Computed values

With r2SCAN, we obtain for Mg14TiZn (space group P-6m2) a D(E$_F$) of 0.44 per eV per atom. With HSE06, we obtain for YScSb$_2$ (yttrium scandium antimonide) (space group R-3m) a theoretical band gap E$_g$ of 0.0 eV. Calculations on Sr$_2$TeBr$_2$ (space group R-3m) (+0.75% strain applied along the [0001] axis) with MACE-MPA-0+D3(BJ) (machine-learned potential) yield a lowest ω$_{opt}$(Γ) (< 0 if imaginary) of 53.08 cm^-1. Calculations on intermetallic Sr$_2$IrZn (space group R3m) with r²SCAN+rVV10 yield a plasma frequency of 3.87 eV, a r.m.s. Fermi speed of 4.57 ×10⁵ m/s, a λ × ρ$_0$ of 16.7 ×10⁻¹⁶ Ω m², a min. plasma freq. of 3.80 eV, a ħω_p (max) of 3.90 eV and a product of resistivity and electron mean free path along the most favourable axis of 16.3 ×10⁻¹⁶ Ω m². Calculations on the (001) surface of NaLiCO$_3$ (lithium sodium carbonate) (space group P1) (Na termination above O, from the bulk band edges) with HSE06 yield an E$_{vac}$ − E$_{CBM}$ of -0.8 eV. With r2SCAN, we obtain for intermetallic Sr$_2$Ag$_9$In$_3$ (space group Cmcm) a Sr 4d partial density of states at the Fermi level per eV per Sr atom of 0.45, an Ag 4d partial density of states at the Fermi level per eV per Ag atom of 0.043, an In 5s partial density of states at the Fermi level per eV per In atom of 0.055 and an In 5p partial density of states at the Fermi level per eV per In atom of 0.60. Calculations on Ir$_3$Bi$_2$S$_2$ (iridium bismuth sulfide) (space group R-3m) with r2SCAN yield a volumetric mass density of 12.66 g/cc, a formation energy with respect to competing phases of 214 meV per atom, an atomisation energy per atom of 4.63 eV per atom and an electronic density of states at the Fermi level N(E$_F$) of 0.35 per eV per atom. With r2SCAN, we obtain for Zr6Sb2As (space group Amm2) a main component V$_{zz}$ of the EFG tensor at Sb of 2.43 ×10²¹ V/m², an EFG asymmetry parameter η at the Sb site of 0.24, a magnitude of the Sb quadrupole coupling constant of 32.0 MHz, a maximum antimony nuclear quadrupole resonance (NQR) frequency of 9.49 MHz, a main component V$_{zz}$ of the EFG tensor at As of -6.23 ×10²¹ V/m² and an EFG asymmetry parameter η at the As site of 0.01. With r2SCAN, we obtain for Sr6ScAl(BO3)6 (space group R-3) (at 300 K) a lattice component of thermal conductivity (κ$_l$) of 2.9 W/mK, a κ$_L$ (isotopically pure) of 2.9 W/mK, a lattice thermal conductivity at a grain size of 100 nm of 2.2 W/mK, a lattice thermal diffusivity (D$_{lat}$) of 1.2 mm²/s, a C$_V$ per unit volume of 2.35 MJ/(m³ K) and an anharmonic phonon linewidth as a percentage of phonon frequency (weighted by heat capacity) of 2.0. With r²SCAN+rVV10, we obtain for Na$_3$AgPu$_2$Se$_6$ (sodium silver plutonium selenide) (space group C2/m) an average electron effective mass of 13.00 mₑ. Calculations on intermetallic Ca$_4$Pt$_2$In$_5$ (space group P2/m) with r2SCAN yield a Ca 3d partial density of states at the Fermi level per eV per Ca atom of 0.29, a Pt 5d partial density of states at the Fermi level per eV per Pt atom of 0.18, an In 5s partial density of states at the Fermi level per eV per In atom of 0.050 and an In 5p partial density of states at the Fermi level per eV per In atom of 0.59. Calculations on I vacancy in CuC3NH4I (space group P-1) with HSE06 (remark: further charges may be stable) yield a transition level (+1/-1) above E$_v$ of 1.89 eV and a transition level (+1/-1) below E$_c$ of 0.14 eV. With r²SCAN+rVV10, we obtain for DyGaSb$_2$ (dysprosium gallium antimonide) (space group C222$_1$) (remark: 4f levels left out) a theoretical band gap E$_g$ of 0.0 eV. Calculations on antisite Na on the Mg sublattice in Na$_4$MgTeO$_6$ (space group C2) with r²SCAN with HSE06 band edges (remark: further charges may be stable) yield a full width at half maximum of the emission band at 300 K for electron capture at charge 0 of 0.73 eV. With PBEsol, we obtain for SnPbO$_3$ (tin lead oxide) (space group R3) a volumetric mass density of 7.071 g/cc, an average nearest-neighbor distance of 2.113 Å, a unit cell dimension a of 5.522 Å, an average distance from Pb to its 3 nearest neighbors of 2.221 Å and an average distance from Sn to its 3 nearest neighbors of 2.100 Å. In experiments on SnPbO3 (phase not stated), the density is 8.1 g/cm³. Calculations on CuMo$_3$O$_{10}$·H$_2$O (space group Pnma) with r2SCAN yield a distance to the convex hull of 35 meV per atom, an atomisation energy per atom of 5.04 eV per atom and a volumetric mass density of 4.22 g/cc.